## titanium carbosilicide MAX phase
HSE results
computed bandgap energy: 0.00 eV
experiment: band gap = 0 eV (a metal, no gap)

## IrNaRb2Cl6 (space group P-3m1), (11-20) surface plane, 10.5-Å-thick slab
HSEsol results
computed bandgap energy: 3.28 eV

## Mg16Se13S3 (space group P63/mmc)
HSE results
computed bandgap energy: 3.47 eV

## V2ZrScO6 (space group P1)
r2SCAN+U results
computed bandgap energy: 0.73 eV

## Ti2Ba3O7 (space group Imm2), biaxially strained by -2% in the (010) plane
HSE results
computed bandgap energy: 3.44 eV

## W2ZnLa2Pb2O12 (space group R-3)
WC results
computed bandgap energy: 2.83 eV

## NiPt2Y3 (space group P21/m), (010) surface plane, 8.7-Å-thick slab
HSE results
computed bandgap energy: 0.00 eV

## LiCuNiF6 (space group P42nm)
r2SCAN+U results
computed bandgap energy: 1.30 eV

## Cs2KHSe2O8 (space group C2/m)
HISS results
computed bandgap energy: 7.14 eV

## LaBrI2 (space group Cmcm), biaxially strained by -1.5% in the (010) plane
HSE06+D3 results
computed bandgap energy: 3.20 eV

## hexagonal chromium heminitride, [1-100] axis strained uniaxially by +3%
r²SCAN results
computed bandgap energy: 0.00 eV
experiment: unstrained Cr2N (P-31m): band gap = 0 eV (metallic, no gap)

## ZnTiN2 (space group Cm)
HSE results
computed bandgap energy: 3.09 eV

## CdZnLa2Cs2Te6 (space group Amm2)
WC results
computed bandgap energy: 1.65 eV

## LiNaTeF6 (space group P42nm)
HSE results
computed bandgap energy: 5.39 eV

## manganous sulfide (space group Cmc21), using the MnSe cell parameters
r2SCANh results
computed bandgap energy: 3.35 eV

## V2Ti2O7 (space group C2/m)
r2SCAN+U results
computed bandgap energy: 1.49 eV